Computed values

DFT (PBE) run on Ti3Pb (P63/mmc) finished: unit-cell volume (8 atoms) = 150.8 Å³, volume per atom = 18.85 Å³